- AuGaNI (R3m): GGA-PBEsol conventional cell volume (hexagonal axes, Z = 3) 246.8 Å³, volume per atom 20.57 Å³
- ZnSe (zinc(II) selenide) (P6_3/mmc): GGA-PBE conventional cell volume (Z = 2) 78.30 Å³, volume per atom 19.58 Å³
- AlGa3As3Sb (Pmm2): GGA-PBEsol cell volume V 193.0 Å³, number of atoms in the cell 8
- Ta4AuSiC2 (P-6m2): r²SCAN volume of the conventional unit cell 114.2 Å³, number of atoms in the cell 8
- W3Ge4 (I4/mmm): r²SCAN cell volume (14 atoms) 211.5 Å³, volume per atom 15.11 Å³
- CeB4 (cerium tetraboride) (P4/mbm): HSE06+D3 conventional cell volume (Z = 4) 208.4 Å³
- CoAg3Al4 (C222): MACE-MPA-0 (machine-learned potential) cell volume V 246.7 Å³, number of formula units Z 2
- Pt5In2Ga (Pbam): HSE06 unit cell volume 259.0 Å³, number of atoms in the cell 16, volume per atom 16.19 Å³
- Ti3V2Mn3 (Immm): r²SCAN volume of the conventional unit cell 217.9 Å³, number of atoms in the cell 16
- SnO (stannous oxide) (Cmce): rev-vdW-DF2 unit cell volume (Z = 8) 287.7 Å³, volume per atom 17.98 Å³
- K3Nb2AsSe11 (Cc): r²SCAN+D4 unit cell volume (68 atoms) 1907 Å³
- NaCoF3 (Cmcm): HSE06 volume of the conventional unit cell (20 atoms) 232.7 Å³, volume per atom 11.63 Å³